DFT results

formula & symmetry & theory & result \\
\hline
orthorhombic Cs2Li2CdHgSe4 & C222, No. 21 & PET-OMAD-S (machine-learned potential) & cell volume V (20 atoms) 547.3 Å³ \\
tetragonal Y2Pd3Ga4Al & P-4m2, No. 115 & DFT (r2SCAN) & cell volume V 183.7 Å³; number of atoms in the cell 10 \\